{"compound": "monoclinic barium bismuthate", "space_group": "C2/m, no. 12", "method": "GGA-PBEsol", "unit cell volume [Å³]": 327.7, "number of atoms in the cell": 20}
{"compound": "In6P4SbAs", "space_group": "Cm", "method": "GGA-PBEsol", "unit cell volume [Å³]": 653.0, "number of formula units Z": 2}
{"compound": "MnFe2Pt4Ni5", "space_group": "Pmm2", "method": "MACE-MPA-0 (machine-learned potential)", "volume of the unit cell [Å³]": 157.2, "number of atoms in the cell": 12}
{"compound": "B2AsSb", "space_group": "P-4m2, no. 115", "method": "PET-OMat-S (machine-learned potential)", "cell volume V [Å³]": 64.62, "number of formula units Z": 1}
{"compound": "NaCo3S4", "space_group": "P-3m1", "method": "r²SCAN", "unit cell volume (Z = 1) [Å³]": 134.9}
{"compound": "Rb2PdI2Cl4", "space_group": "I4/mmm", "method": "r2SCAN+rVV10", "unit cell volume (18 atoms) [Å³]": 548.5, "volume per atom [Å³]": 30.47}
{"compound": "InSc4BN6", "space_group": "P3m1, no. 156", "method": "r²SCAN", "cell volume (Z = 1) [Å³]": 160.6}
{"compound": "CrMoSi2", "space_group": "P2_1, no. 4", "method": "PET-OMat-S (machine-learned potential)", "volume of the unit cell (Z = 2) [Å³]": 107.2}
{"compound": "ReMoS4", "space_group": "P-6m2, no. 187", "method": "rev-vdW-DF2", "unit cell volume [Å³]": 106.0, "number of formula units Z": 1, "volume per atom [Å³]": 17.67}
{"compound": "KNaAl2O7B2", "space_group": "C2, no. 5", "method": "r²SCAN", "conventional cell volume [Å³]": 341.4, "number of atoms in the cell": 26}
{"compound": "Na2LiFe3O6", "space_group": "C2/m", "method": "GGA-PBEsol", "remark": "doubtful", "volume of the unit cell (Z = 2) [Å³]": 219.1}
{"compound": "Pd12In3Sn", "space_group": "P4/mmm", "method": "HSEsol", "cell volume V [Å³]": 248.2, "number of atoms in the cell": 16}
{"compound": "Cd3Pr", "space_group": "R-3m", "method": "GGA-PBE", "unit cell volume (hexagonal axes) [Å³]": 299.9, "number of formula units Z": 3, "volume per atom [Å³]": 24.99}
{"compound": "Bi8PdSr4", "space_group": "Pmm2, no. 25", "method": "r2SCAN+rVV10", "unit cell volume [Å³]": 415.2, "number of atoms in the cell": 13, "volume per atom [Å³]": 31.94}
{"compound": "AlCuF4", "space_group": "Cmmm, no. 65", "method": "PBE+D3(BJ)", "volume of the unit cell (12 atoms) [Å³]": 145.6}
{"compound": "SbFeO3", "space_group": "R3m, no. 160", "method": "PET-OMat-S (machine-learned potential)", "unit-cell volume (hexagonal axes) [Å³]": 206.7, "number of atoms in the cell": 15}